Formula; Symmetry; Method; Remark; Result
cubic CuNi; Pm-3m; LDA; -; "unit-cell volume 20.88 Å³; number of atoms in the cell 2"
tetragonal CoZr4; I4/m; r²SCAN; -; "volume of the conventional unit cell 205.5 Å³; number of formula units Z 2"
tetragonal In2AgLa3Se8; I-42d; r²SCAN; -; unit-cell volume (Z = 8) 3167 Å³
InAuSb2; Pmm2; PBEsol; -; "unit cell volume 97.50 Å³; number of formula units Z 1"
orthorhombic Al4NiPtAgRu; Pmmm; PBEsol; -; cell volume V (8 atoms) 109.1 Å³
calcite-type AlBO3; R-3c; r2SCAN+rVV10; -; "volume of the unit cell (hexagonal axes, 30 atoms) 235.5 Å³; volume per atom 7.850 Å³"
orthorhombic ZnCd2SeTe2; Imm2; PBEsol; -; conventional cell volume (Z = 2) 359.1 Å³
ZrPtGe2; Pmn21; SCAN; -; unit cell volume (8 atoms) 140.3 Å³
rutile GeO2; -; HSE06; -; "cell volume (Z = 2) 55.62 Å³; volume per atom 9.270 Å³"
Pt3AgCu8; C2/m; r2SCAN+rVV10; -; "unit cell volume 307.4 Å³; number of formula units Z 2"
FeF3; Pm-3m; r2SCAN+U; -; "cell volume V 57.28 Å³; number of atoms in the cell 4"
tetragonal WTl4O5; P4/n; r²SCAN; -; "unit-cell volume 365.0 Å³; number of formula units Z 2"
hexagonal Ga3Ag3Mg10; P-62m; r²SCAN; -; "conventional cell volume (16 atoms) 317.0 Å³; volume per atom 19.81 Å³"
tetragonal CuN3; I4_1/a; OFR2; -; "cell volume V 365.8 Å³; number of atoms in the cell 32; volume per atom 11.43 Å³"
monoclinic Ga2Zn3Ag3; C2/m; r²SCAN; -; volume of the unit cell (Z = 2) 258.6 Å³
chalcopyrite CuBS2; -; r2SCAN+D3(BJ)-ATM; -; "volume of the unit cell 222.7 Å³; number of formula units Z 4; volume per atom 13.92 Å³"
cubic Au; Im-3m; r²SCAN; -; "unit cell volume 35.33 Å³; number of atoms in the cell 2"
AlIn2Ga3Sb6; C222; PBEsol; -; "cell volume 579.5 Å³; number of atoms in the cell 24"
B3 BeTe; -; SCAN; -; "volume of the conventional unit cell 180.0 Å³; number of formula units Z 4"
rhombohedral Sc3InSeTe5; R3m; LDA; -; "volume of the conventional unit cell (hexagonal axes) 813.0 Å³; number of atoms in the cell 30"
trigonal V5Ta; P-3m1; r2SCAN+SOC; -; "conventional cell volume 84.52 Å³; number of atoms in the cell 6"
hexagonal BeSrSi; P-6m2; r²SCAN; -; "conventional cell volume 64.80 Å³; number of formula units Z 1"
rhombohedral GeBi2Se2Te2; R3m; rev-vdW-DF2; -; "unit cell volume (hexagonal axes, Z = 3) 627.3 Å³; volume per atom 29.87 Å³"
TlSb31O48; P1; r2SCANh; -; unit-cell volume (Z = 1) 1367 Å³
tetragonal Ga5CoY; P4/mmm; HSE06; -; "cell volume V 118.6 Å³; number of atoms in the cell 7"
rhombohedral Nb4C3; R-3m; r²SCAN; -; unit-cell volume (hexagonal axes, 21 atoms) 262.7 Å³
LiMn2N2F2; Cm; PBE; not the ground state; "cell volume V (Z = 4) 325.8 Å³; volume per atom 11.63 Å³"
orthorhombic MoMgTeO6; P2_12_12; r2SCAN+rVV10; -; cell volume V (18 atoms) 232.6 Å³
monoclinic GaInPAs; Cm; r²SCAN; -; volume of the conventional unit cell (16 atoms) 387.7 Å³
monoclinic TcW2AsSe5; Cm; optB86b-vdW; -; "volume of the conventional unit cell 365.0 Å³; number of formula units Z 2"
monoclinic Sn16Al31SbTe16; P2; HSEsol; -; "volume of the unit cell 1902 Å³; number of formula units Z 1; volume per atom 29.72 Å³"
tetragonal Ga4ZnPt3Ba2; P-4m2; r²SCAN; -; "volume of the conventional unit cell 212.2 Å³; number of formula units Z 1"